Q: What does r²SCAN+DMFT at 600 K with a fixed double counting, paramagnetic, with an assumed rate for phonons give for Mn3Ag (Pm-3m) (double counting: fixed, bands: r2scan, kelvin: 600)?
A: The paramagnetic ρ$_{DMFT}$(600 K) is 142 μΩ·cm.